Simulation summary

monoclinic BiMnO₅P (P2₁/c) by r2SCAN+U -> magnitude of the spin contribution to the manganese magnetic moment in the presence of SOC 4.20 μB
triclinic C₁₄H₁₃N₅O₅ (P-1) by r2SCAN+rVV10 shifted to the HSE06 gap -> refractive index at 589 nm in a direction 32° from the b axis 1.50, 589 nm refractive index along an indicatrix axis inclined at 25° to a 1.94, principal refractive index at 589 nm (axis inclined 30° to c) 2.86
monoclinic Sn₃Pb₂SrTe₆ (C2/m) by r2SCAN+rVV10 -> energy above the hull (EAH) 26 meV per atom, E_coh 3.42 eV per atom, calculated density 6.69 g/cm³, DFT+SOC formation energy -0.583 eV per atom
MgPd4Sn2 (R-3m), (0001) surface, 21.7 Å film by PBEsol -> electronic density of states near the Fermi level (within about 0.2 eV) 0.457 states/eV per atom
tetragonal SnLa₂SrO (P4/mmm) by r2SCAN+rVV10 -> reflectivity for light of wavelength 450 nm 46 %, reflectivity for light of wavelength 550 nm 42 %, reflectivity for light of wavelength 633 nm 40 %, reflectivity for light of wavelength 650 nm 41 %
rhombohedral SnLi₂GeCl₆ (R3) by r2SCAN+rVV10 shifted to the HSE06 gap -> refractive index extrapolated to infinite wavelength 1.92, optical dielectric constant 3.67, n(589 nm) 1.97, static electronic birefringence 0.020, optical anisotropy Δn (589 nm) 0.026, Abbe value 23
rhombohedral Ga₄Ba₃O₉ (R-3m), (01-12)-oriented surface by r2SCAN (remark: perhaps lowered by a distortion) -> surface energy 0.58 J m⁻²
triclinic Sn₄Au₃Ag₃Sb₄ (P-1) by PBEsol (remark: doubtful: a label or description may not fit the structure that was computed) -> mixing energy relative to Au₃Sn₂Sb₂ and Ag₃Sn₂Sb₂ in the C2/m structure 0.339 meV per atom